r2SCAN predicts that a (102)-oriented surface of Ag2S (space group Cmcm) has an E_surf of 0.30 J/m².
r2SCAN predicts that the (20-1) surface of TaAs2 (space group C2/m) (ending in As over As and Ta) has an E_surf of 1.18 J/m².
r2SCAN predicts that a (110)-oriented surface of OsReHf2 (space group Fm-3m) has an E_surf of 2.84 J/m².
r2SCAN predicts that a (10-14)-oriented surface of SnNaS2 (space group R-3m) (SnNaS2 termination above SnNaS2) has an E_surf of 0.13 J/m².
r²SCAN+rVV10 gives the (012) surface of K2CuCl5 (space group Pnma) an E_surf of 0.26 J/m².
r2SCAN predicts that a (001)-oriented surface of FeMnGe (space group Pmmn) (Mn termination above Ge) has an E_surf of 1.04 J/m².
r2SCAN predicts that the (101) surface of LiSrSb (space group Pnma) has an E_surf of 0.67 J/m².
r²SCAN+rVV10 predicts that a (10-10)-oriented surface of Al3RuSc2 (space group P63/mmc) has an E_surf of 1.66 J/m².